Task: estimate the GAM result for WMo3P6Sb2 in Cm.
Answer: unit-cell volume (24 atoms) 370.2 Å³